Rb3Ag2HgCl9 (P-3m1)
functional: r2SCAN+rVV10
orbital-resolved DOS at EF for Ag 4d (eV⁻¹ per Ag atom): 0.51
orbital-resolved DOS at EF for Hg 5d (eV⁻¹ per Hg atom): 0.079
orbital-resolved DOS at EF for Cl 3p (eV⁻¹ per Cl atom): 0.22

ScZnAlSn (Pmmm)
functional: r2SCAN meta-GGA
perceptual lightness L*: 84
a* coordinate in CIELAB color space: -2
b*: 0.00
chroma C*: 2

Ti3AlC4 (Pm-3m)
functional: r2SCAN with the coupling to phonons
Sommerfeld coefficient γ (r2SCAN, SOC-corrected where applicable): 9.00 mJ/(mol K²)

LiSiBO4 (I-4)
functional: r2SCAN meta-GGA
remark: signs depend on the cell's orientation
r63: -0.34 pm/V
r13: -0.30 pm/V
r51: -0.26 pm/V

Hf3FePd12 (P4/mmm)
functional: r2SCAN meta-GGA
Bader volume averaged over Hf sites: 12.3 Å³
Bader volume averaged over Fe sites: 11.3 Å³
Bader volume averaged over Pd sites: 16.6 Å³

RbNaAg2Br4 (I222)
functional: r2SCAN+rVV10
number of electrons in occupied 4p states per Rb atom: 6.0
barycentre of the filled part of the Rb 4p band referenced to the valence band edge Ev: -10.30 eV
number of electrons in occupied 4d states per Ag atom: 9.9
barycentre of the filled part of the Ag 4d band referenced to the valence band edge Ev: -3.14 eV
number of electrons in occupied 4p states per Br atom: 5.6
barycentre of the filled part of the Br 4p band referenced to the valence band edge Ev: -2.59 eV

face-centered cubic Pd(111) contact on trigonal La2O2S(0001), coincidence cell 2
functional: r2SCAN+rVV10 with HSE06 band edges
remark: this method failed a lab check: a barrier's change between two metals on one substrate
n-type Schottky barrier height: 2.19 eV
p-type Schottky barrier height: 1.89 eV

Fe4CoAl5 (P4/mmm)
functional: PBEsol+DMFT
largest local d moment surviving at long times in the paramagnet: 0.595 μ_B
max. instantaneous d moment: 1.730 μ_B
quasiparticle mass renormalisation: 1.699

NiZnAs (F-43m)
functional: DFT (PBEsol)
single-crystal elastic constant C44: 35.20 GPa
ħω_p (directional average): 6.323 eV
ρ0λ averaged over transport directions: 9.602 10⁻¹⁶ Ω m²
ν_VRH: 0.384
polycrystalline longitudinal sound velocity: 4.744 km/s
transverse wave speed cT in a polycrystalline solid: 2.056 km/s

CrTi2O5 (P-1)
functional: r2SCAN+U
density: 4.48 g/cm³
signed distance to the hull of all other phases (positive above): -1 meV/atom

LaAl (Pm-3m)
functional: r2SCAN meta-GGA
remark: without LO-TO splitting
ω_max(Γ): 191 cm^-1

Al5NAs3Sb (P1), Bi(Sb), substitution level 1/4
functional: HSE06 hybrid DFT
remark: doubtful: it includes the strain energy of another functional's geometry
ΔE_sub: 0.66 eV

Sc2Hf2Sn2C (I4/mmm)
functional: r2SCAN meta-GGA
remark: metallic, and in good metals electrons carry most of the heat
Pugh's ratio B/G: 1.97
speed of sound (longitudinal): 4.63 km/s
transverse sound velocity: 2.55 km/s
Debye velocity: 2.84 km/s
θ_Debye: 306 K
minimum phonon thermal conductivity: 0.71 W/(m K)

Sn2TeSe2 (Immm)
functional: r2SCAN+rVV10
mean imaginary part of the interband dielectric function from 800 to 2500 nm: 12

Ti3SnO8 (Cmmm), partner: Ag(001)
functional: r2SCAN meta-GGA
r2SCAN work of adhesion to Ag(001): 0.54 J m-2

cubic Y2O3, F(O)
functional: HSE06 hybrid DFT
metastable (0/+1) thermodynamic transition level above the valence band edge: 5.08 eV
metastable (0/+1) thermodynamic transition level below the conduction band edge: 0.58 eV
metastable (-1/0) thermodynamic transition level above the valence band edge: 5.09 eV
metastable (-1/0) thermodynamic transition level below the conduction band edge: 0.57 eV

Ta6PdPt (Pm-3), uniaxial strain ε = +0.8% along [111]
functional: EAM (force field)
atomic volume: 18.3 Å³/atom

Nd(NO3)3·6H2O (P-1)
functional: r2SCAN+rVV10 shifted to the HSE06 gap
n (λ = 589 nm, E at 36° to b): 1.54
principal refractive index at 589 nm (axis inclined 7° to c): 1.57
index of refraction at 589 nm along a principal axis tilted 54° from a: 1.66

SrCdGeSe4 (Ama2)
functional: GLLB-SC
calculated VBM–CBM gap: 2.70 eV
expt.: band gap 1.9 eV (orthorhombic)

ZnSnSbP (Cc)
functional: r2SCAN meta-GGA
temperature coefficient of the conduction band edge at 300 K (fixed lattice): -0.14 meV/K
ZPR_c at fixed lattice constants: -15 meV
electron–phonon renormalisation of the conduction band minimum at 300 K with fixed lattice parameters: -47 meV

RuCu2Al (F-43m)
functional: SevenNet-0 (machine-learned potential)
bulk modulus K: 167 GPa

Sb3Br2F16 (C2/c)
functional: r2SCAN+rVV10
number of electrons in occupied 5s states per Sb atom: 0.6
barycentre of the filled part of the Sb 5s band referenced to the valence band edge Ev: -9.02 eV
number of electrons in occupied 5p states per Sb atom: 0.8
barycentre of the filled part of the Sb 5p band referenced to the valence band edge Ev: -5.66 eV
number of electrons in occupied 4p states per Br atom: 4.4
barycentre of the filled part of the Br 4p band referenced to the valence band edge Ev: -2.37 eV

vacancy-ordered double perovskite Cs2TeI6, geometry: r2SCAN-rVV10
functional: B3LYP
calculated VBM–CBM gap: 2.16 eV
expt.: band gap 1.5 eV (indirect)

BaAlV2O8 (P-3m1)
functional: r2SCAN meta-GGA
orbital-resolved DOS at EF for Ba 5d (eV⁻¹ per Ba atom): 0.026
orbital-resolved DOS at EF for Al 3p (eV⁻¹ per Al atom): 0.003
orbital-resolved DOS at EF for V 3d (eV⁻¹ per V atom): 0.019
orbital-resolved DOS at EF for O 2p (eV⁻¹ per O atom): 0.60

SrOs2P2 (I4/mmm)
functional: r2SCAN meta-GGA
r.m.s. amplitude of thermal vibration of Sr along the c-axis at T = 298 K: 0.089 Å
root-mean-square displacement of strontium perpendicular to the c axis at 298 K: 0.103 Å
r.m.s. amplitude of thermal vibration of Os along the c-axis at T = 298 K: 0.099 Å
root-mean-square displacement of osmium perpendicular to the c axis at 298 K: 0.056 Å
r.m.s. amplitude of thermal vibration of P along the c-axis at T = 298 K: 0.085 Å
root-mean-square displacement of phosphorus perpendicular to the c axis at 298 K: 0.074 Å

TlAg15Ga16Se24S8 (P1)
functional: r2SCANh
calculated VBM–CBM gap: 1.59 eV

SrPuI6 (C2/c)
functional: r2SCAN+rVV10
energy above the convex hull: 38 meV/atom
crystal binding energy relative to isolated atoms: 3.19 eV/atom
density: 5.01 g/cm³
heat of formation with spin-orbit effects included: -1.399 eV/atom

BaCd2F6 (P-31m)
functional: r2SCAN shifted to the HSE06 gap
refractive index at 589 nm (E ⊥ c): 1.49
refractive index n in the crystallographic c direction at λ = 589 nm: 1.48

SrCu2Sn2 (C2/m)
functional: r2SCAN+rVV10
density: 6.83 g/cm³
signed distance to the hull of all other phases (positive above): 0 meV/atom
crystal binding energy relative to isolated atoms: 3.82 eV/atom
density of states at the Fermi level: 0.37 per eV per atom

SrPt3Ag2 (P6/mmm)
functional: r2SCAN meta-GGA
bare Drude plasma energy: 4.41 eV
minimum Drude plasma frequency over polarization directions: 4.11 eV
quasi-static Q_LSPR (−ε1/ε2) at 633 nm: 0.15
solar absorptance of an opaque sample: 40 %
visible transmittance T_vis at a film thickness of 10 nm: 22 %
spectral width of the hyperbolic regime: 0.00 eV

RbVO(P2O7) (P21/c)
functional: r2SCAN meta-GGA
magnitude of CQ(V): 4.26 MHz
highest NQR transition frequency for V: 0.891 MHz

hexagonal TiB2(0001)/wurtzite-stannite Cu2MgSiS4(010), coincidence cell 2
functional: r2SCAN+rVV10
remark: this method failed a lab check: work of separation
work of separation: 2.62 J m-2